Simulation summary

* C30H28N2O14Zn3 (P-1): r2SCAN+rVV10 electron effective mass at 8° from [110] 13 m₀
* cubic zinc gallate (110)/cubic indium phosphide (110) interface: r2SCAN+rVV10 work of separation per unit area 1.22 J/m^2, minimum interfacial distance 2.20 angstrom, interface dipole Δ 0.559 eV
* K4TlF5 (I4/m): r2SCAN shifted to the HSE06 gap ordinary refractive index at 589 nm 1.57, index of refraction along c at a wavelength of 589 nm 1.58
* Cd2Mn3O8 (C2/m), T/K = 300: r2SCAN+U median mean free path of heat carriers 64 nm, median group velocity of heat-carrying phonons 3.3 km/s, median lifetime of the phonons responsible for heat conduction 19 ps
* SiC (silicon carbide) (P6_3mc), T/K = 300: DFT (r2SCAN) frequency below which phonons contribute 50% of κL in 100 nm grains 300 cm⁻¹, frequency below which phonons contribute 90% of κL in 100 nm grains 458 cm⁻¹
* amorphous Si84Ti10Y6 oxynitride with 28% N: a learned potential volumetric mass density 2.757 g cm⁻³, atom density 74.972 atoms/nm³, mean cation co-ordination number 4.195
* Mo2O3 (molybdenum sesquioxide) (R-3c): r2SCAN+U, with HSE06's ε∞ top of the phonon spectrum at Γ with the LO–TO correction applied 655 cm⁻¹
* 1L-molybdenum ditelluride/1L-ZrSeS: HSE06 with r2SCAN's spin-orbit shift calculated band gap Eg of ZrSeS 1.38 eV, calculated band gap Eg of MoTe2 1.37 eV
* Y5Ge2Sb (I4/mcm): DFT (r2SCAN) DOS at EF 0.66 per eV per atom
* RbCaBr3 (rubidium calcium bromide) (Pnma), conduction-band electrons: r2SCAN with spin–orbit coupling Seebeck coefficient at 600 K and a carrier concentration of 1e+18 cm⁻³ -489 uV/K, Seebeck coefficient at 600 K and a carrier concentration of 1e+19 cm⁻³ -300 uV/K, Seebeck coefficient at 600 K and a carrier concentration of 1e+20 cm⁻³ -171 uV/K, Seebeck coefficient at 600 K and a carrier concentration of 1e+21 cm⁻³ -107 uV/K
* Ti4Ta2C5 (C2/m): DFT (r2SCAN) elastic modulus c11 422 GPa, elastic modulus c12 115 GPa, elastic modulus c13 130 GPa, elastic modulus c22 456 GPa, elastic modulus c23 128 GPa, elastic modulus c33 459 GPa
* ordered ScP0.2As0.8 (Immm): DFT (r2SCAN) N(E) within ~0.4 eV of EF 0.117 states/eV per atom
* AlZn3 (R-3m), (0001) plane strained biaxially by +3%, remaining dimensions unchanged: hybrid DFT (HSE06) (remark: doubtful: it relaxed to a cell whose proportions differ from the given one's by over 8%) min. optical phonon freq. at Γ (imag. as negative) 60.23 cm⁻¹
* PdSi2 (Cmce): DFT (r2SCAN) interband part of Im ε(ω) at a photon energy of 0.5 eV 51, interband part of Im ε(ω) at a photon energy of 0.75 eV 35, interband part of Im ε(ω) at a photon energy of 1 eV 24, interband part of Im ε(ω) at a photon energy of 1.25 eV 20, interband part of Im ε(ω) at a photon energy of 1.5 eV 18, interband part of Im ε(ω) at a photon energy of 2 eV 19
* Sc2CoZn (Fm-3m): DFT (r2SCAN) minimum scandium–cobalt bond distance d_min 2.81 angstrom, minimum scandium–zinc bond distance d_min 2.81 angstrom
* VCo6Ge (P4/mmm), v(V)⁰ center, 32 atoms per supercell, pure elements as reference: DFT (PBEsol) (remark: doubtful) ΔEf 3.16 eV
* C6H10N8O12Sr (C2/c): r2SCAN+rVV10 elastic modulus c46 1.8 GPa
* Zn3Mo2O9 (P2_1/m): DFT (r2SCAN) elastic modulus c44 35.1 GPa, elastic modulus c55 19.4 GPa, elastic modulus c66 26.1 GPa, elastic modulus c15 -1.9 GPa, elastic modulus c25 -0.9 GPa, elastic modulus c35 -0.4 GPa
* CrPd2Pt5 (I4/mmm): DFT (r2SCAN) Vzz(Cr) 1.43 ×10²¹ V/m², quadrupole asymmetry parameter for chromium 0.28, Cr NQCC (absolute value) 5.19 MHz, highest-frequency Cr NQR line 2.63 MHz, Vzz(Pd) -0.67 ×10²¹ V/m², quadrupole asymmetry parameter for palladium 0.64
* Cu2AuAl (I4/mmm): DFT (r2SCAN) Vzz(Cu) 0.10 ×10²¹ V/m², quadrupole asymmetry parameter for copper 0.00, Vzz(Al) 0.58 ×10²¹ V/m², quadrupole asymmetry parameter for aluminum 0.00
* Mg2HfZn3 (P4/mmm): DFT (r2SCAN) V/N 17.3 Å^3/atom
* Zn2Fe3RhO8 (R-3m): r2SCAN+U elastic modulus c11 294 GPa, elastic modulus c12 141 GPa, elastic modulus c13 134 GPa, elastic modulus c33 297 GPa, elastic modulus c44 54.7 GPa, elastic modulus c14 10.3 GPa
* Li6TlIrO6 (R-3m): DFT (r2SCAN) energy separation to the next valence band of the same spin 0.32 eV
* Ta5N6 (P6_3/mcm): DFT (r2SCAN) elastic shear modulus 179 GPa, Young's modulus E 449 GPa